tremolite Ca2Mg5Si8O22(OH)2; r²SCAN; rms displacement at 298 K (O, a): 0.078 Å; rms displacement at 298 K (O, b): 0.082 Å; rms displacement at 298 K (O, c): 0.079 Å
orthorhombic zinc silicon nitride; r²SCAN; rms displacement at 298 K (Zn, a): 0.068 Å; rms displacement at 298 K (Zn, b): 0.065 Å; rms displacement at 298 K (Zn, c): 0.066 Å; rms displacement at 298 K (Si, a): 0.051 Å; rms displacement at 298 K (Si, b): 0.051 Å; rms displacement at 298 K (Si, c): 0.051 Å